## Sc8As3PTe4 (space group R-3m)
r2SCAN results
mean atoms-in-molecules (AIM) charge on Sc: 1.62 e
mean atoms-in-molecules (AIM) charge on As: -1.88 e
mean atoms-in-molecules (AIM) charge on P: -2.01 e
mean atoms-in-molecules (AIM) charge on Te: -1.32 e

## ordered Sn<sub>1.5</sub>Ge<sub>0.5</sub>S<sub>3</sub> (space group P2<sub>1</sub>/m)
r2SCAN+rVV10 results
mean atoms-in-molecules (AIM) charge on Sn: 1.46 e
mean atoms-in-molecules (AIM) charge on Ge: 0.89 e
mean atoms-in-molecules (AIM) charge on S: -0.88 e

## Ni12NdB6 (space group Cmc21, #36)
r2SCAN results
mean atoms-in-molecules (AIM) charge on Nd: 1.73 e
mean atoms-in-molecules (AIM) charge on Ni: 0.00 e
mean atoms-in-molecules (AIM) charge on B: -0.29 e

## RbCrVS<sub>3</sub> (space group P2<sub>1</sub>/m)
r2SCAN results
mean atoms-in-molecules (AIM) charge on Rb: 0.83 e
mean atoms-in-molecules (AIM) charge on Cr: 1.16 e
mean atoms-in-molecules (AIM) charge on V: 1.40 e
mean atoms-in-molecules (AIM) charge on S: -1.13 e

## Nb<sub>2</sub>MnFe<sub>3</sub> (space group R-3m)
r2SCAN results
mean atoms-in-molecules (AIM) charge on Nb: 0.78 e
mean atoms-in-molecules (AIM) charge on Mn: -0.18 e
mean atoms-in-molecules (AIM) charge on Fe: -0.46 e

## Ho<sub>3</sub>Pt (space group Pnma)
r2SCAN results
mean atoms-in-molecules (AIM) charge on Ho: 0.91 e
mean atoms-in-molecules (AIM) charge on Pt: -2.74 e

## BaMg<sub>9</sub>Al<sub>3</sub> (space group C2/m)
r2SCAN results
mean atoms-in-molecules (AIM) charge on Ba: 0.97 e
mean atoms-in-molecules (AIM) charge on Mg: 1.01 e
mean atoms-in-molecules (AIM) charge on Al: -3.10 e

## kurgantaite SrCaB<sub>5</sub>O<sub>9</sub>Cl·H<sub>2</sub>O
r2SCAN results
mean atoms-in-molecules (AIM) charge on Sr: 1.71 e
mean atoms-in-molecules (AIM) charge on Ca: 1.67 e
mean atoms-in-molecules (AIM) charge on H: 0.62 e
mean atoms-in-molecules (AIM) charge on B: 2.43 e
mean atoms-in-molecules (AIM) charge on O: -1.60 e
mean atoms-in-molecules (AIM) charge on Cl: -0.80 e

## C<sub>22</sub>H<sub>38</sub>Cl<sub>2</sub>O<sub>8</sub>P<sub>2</sub>Pt (space group P-1)
r2SCAN+rVV10 results
mean atoms-in-molecules (AIM) charge on Pt: 0.23 e
mean atoms-in-molecules (AIM) charge on H: 0.04 e
mean atoms-in-molecules (AIM) charge on C: 0.21 e
mean atoms-in-molecules (AIM) charge on P: 1.91 e
mean atoms-in-molecules (AIM) charge on O: -1.16 e
mean atoms-in-molecules (AIM) charge on Cl: -0.51 e

## Pd3Zn3Al (space group R-3m)
r2SCAN results
mean atoms-in-molecules (AIM) charge on Pd: -0.95 e
mean atoms-in-molecules (AIM) charge on Zn: 0.40 e
mean atoms-in-molecules (AIM) charge on Al: 1.64 e

## Ca<sub>2</sub>Au<sub>3</sub>Si (space group Pmm2)
r2SCAN results
mean atoms-in-molecules (AIM) charge on Ca: 1.45 e
mean atoms-in-molecules (AIM) charge on Au: -0.99 e
mean atoms-in-molecules (AIM) charge on Si: 0.08 e

## SrRh2F11 (space group I4/mcm)
r2SCAN results
mean atoms-in-molecules (AIM) charge on Sr: 1.79 e
mean atoms-in-molecules (AIM) charge on Rh: 2.18 e
mean atoms-in-molecules (AIM) charge on F: -0.56 e